Simulation summary

Compound & Symmetry & Functional & Result \\
\hline
Ca$_3$Fe$_2$N$_4$ & Imm2 & r2SCAN shifted to the HSE06 gap & calculated absorption onset relative to the band gap 0.12 eV; direct optical absorption onset E$_{onset}$ at 10 μm⁻¹ 2.51 eV; α at 589 nm (direct transitions only) 0.00 per μm; ideal solar cell efficiency for a 0.5 μm thick absorber with direct absorption only 17.4 % \\
FeZrI6 & P-31m & r2SCAN+U+rVV10 shifted to the HSE06 gap & calculated absorption onset relative to the band gap 0.27 eV; direct optical absorption onset E$_{onset}$ at 10 μm⁻¹ 2.96 eV; α at 589 nm (direct transitions only) 0.00 per μm; ideal solar cell efficiency for a 0.5 μm thick absorber with direct absorption only 6.3 % \\
VHTe$_2$ & R3m & r2SCAN+rVV10 shifted to the HSE06 gap & calculated absorption onset relative to the band gap 0.48 eV; direct optical absorption onset E$_{onset}$ at 10 μm⁻¹ 1.78 eV; α at 589 nm (direct transitions only) 49 per μm; ideal solar cell efficiency for a 0.5 μm thick absorber with direct absorption only 18.7 % \\
C$_{19}$H$_{11}$Cl$_2$MnN$_3$ & P$\bar{1}$ & r2SCAN+rVV10 shifted to the HSE06 gap & calculated absorption onset relative to the band gap 0.64 eV; direct optical absorption onset E$_{onset}$ at 10 μm⁻¹ 3.64 eV; α at 589 nm (direct transitions only) 0.00 per μm; ideal solar cell efficiency for a 0.5 μm thick absorber with direct absorption only 4.9 % \\
AcZnGeI & R$\bar{3}$m & r2SCAN+rVV10 shifted to the HSE06 gap & calculated absorption onset relative to the band gap 0.54 eV; direct optical absorption onset E$_{onset}$ at 10 μm⁻¹ 1.95 eV; α at 589 nm (direct transitions only) 28 per μm; ideal solar cell efficiency for a 0.5 μm thick absorber with direct absorption only 17.3 % \\
LuFe2O4 & Pm & r2SCAN+U shifted to the HSE06 gap & calculated absorption onset relative to the band gap 0.03 eV; direct optical absorption onset E$_{onset}$ at 10 μm⁻¹ 1.63 eV; ideal solar cell efficiency for a 0.5 μm thick absorber with direct absorption only 29.6 % \\
K$_2$MnInCl$_6$ & P$\bar{1}$ & r2SCAN+U+rVV10 shifted to the HSE06 gap & calculated absorption onset relative to the band gap 0.39 eV; direct optical absorption onset E$_{onset}$ at 10 μm⁻¹ 4.29 eV; α at 589 nm (direct transitions only) 0.00 per μm; ideal solar cell efficiency for a 0.5 μm thick absorber with direct absorption only 7.1 % \\
Mg$_2$InIrO$_6$ & R3 & r2SCAN shifted to the HSE06 gap & calculated absorption onset relative to the band gap 0.02 eV; direct optical absorption onset E$_{onset}$ at 10 μm⁻¹ 1.58 eV; α at 589 nm (direct transitions only) 26 per μm; ideal solar cell efficiency for a 0.5 μm thick absorber with direct absorption only 29.6 % \\
Sn$_2$GeS$_4$ & Cm & r2SCAN+rVV10 shifted to the HSE06 gap & calculated absorption onset relative to the band gap 0.71 eV; direct optical absorption onset E$_{onset}$ at 10 μm⁻¹ 2.19 eV; α at 589 nm (direct transitions only) 6.6 per μm; ideal solar cell efficiency for a 0.5 μm thick absorber with direct absorption only 15.6 % \\
Li$_3$V$_2$O$_2$(PO$_4$)$_2$ & P$\bar{1}$ & r2SCAN+U shifted to the HSE06 gap & calculated absorption onset relative to the band gap 0.36 eV; direct optical absorption onset E$_{onset}$ at 10 μm⁻¹ 2.34 eV; α at 589 nm (direct transitions only) 0.00 per μm; ideal solar cell efficiency for a 0.5 μm thick absorber with direct absorption only 12.2 % \\
TcI$_3$Br & P2$_1$/m & r2SCAN+rVV10 shifted to the HSE06 gap & calculated absorption onset relative to the band gap 0.11 eV; direct optical absorption onset E$_{onset}$ at 10 μm⁻¹ 1.82 eV; α at 589 nm (direct transitions only) 35 per μm; ideal solar cell efficiency for a 0.5 μm thick absorber with direct absorption only 29.5 % \\
Cs2PdIrO6 & P-3m1 & r2SCAN shifted to the HSE06 gap & calculated absorption onset relative to the band gap 0.08 eV; direct optical absorption onset E$_{onset}$ at 10 μm⁻¹ 2.22 eV; α at 589 nm (direct transitions only) 0.00 per μm; ideal solar cell efficiency for a 0.5 μm thick absorber with direct absorption only 14.1 % \\
BaAuSeF & Cmme & r2SCAN shifted to the HSE06 gap & calculated absorption onset relative to the band gap 0.03 eV; direct optical absorption onset E$_{onset}$ at 10 μm⁻¹ 3.41 eV; α at 589 nm (direct transitions only) 0.00 per μm; ideal solar cell efficiency for a 0.5 μm thick absorber with direct absorption only 13.4 % \\
C32H32N2O4S4 & P-1 & r2SCAN+rVV10 shifted to the HSE06 gap & calculated absorption onset relative to the band gap 0.03 eV; direct optical absorption onset E$_{onset}$ at 10 μm⁻¹ 1.85 eV; ideal solar cell efficiency for a 0.5 μm thick absorber with direct absorption only 20.8 % \\
YVCo$_2$Sb$_2$ & Pmn2$_1$ & r2SCAN shifted to the HSE06 gap & calculated absorption onset relative to the band gap 0.15 eV; direct optical absorption onset E$_{onset}$ at 10 μm⁻¹ 1.70 eV; α at 589 nm (direct transitions only) 60 per μm; ideal solar cell efficiency for a 0.5 μm thick absorber with direct absorption only 28.9 % \\
Rb2Ce2CdSe6 & C2/m & r2SCAN+rVV10 shifted to the HSE06 gap & calculated absorption onset relative to the band gap 0.16 eV; direct optical absorption onset E$_{onset}$ at 10 μm⁻¹ 2.13 eV; α at 589 nm (direct transitions only) 6.9 per μm; ideal solar cell efficiency for a 0.5 μm thick absorber with direct absorption only 21.0 % \\